Simulation summary

Compound & Space group & Case & Method & Result \\
\hline
monoclinic Sr$_4$Nb$_5$O$_{15}$ & C2/m & - & r2SCAN & surface energy of the most stable facet and termination 1.08 J/m² \\
hexagonal Zr$_5$Sn$_3$C & P6$_3$/mcm & - & r2SCAN & surface energy of the most stable facet and termination 1.41 J/m²; work function Φ for the most stable facet and termination 4.28 eV \\
Ca5Ni6Rh6Ga7 & R-3m & element: Rh & r2SCAN & surface energy of the most stable facet and termination 0.83 J/m²; work function Φ for the most stable facet and termination 2.84 eV; Rh fraction of the lowest-energy surface in top view 7 % \\
cubic MgIn$_3$ & Pm-3m & - & r2SCAN & surface energy of the most stable facet and termination 0.35 J/m²; work function Φ for the most stable facet and termination 3.88 eV \\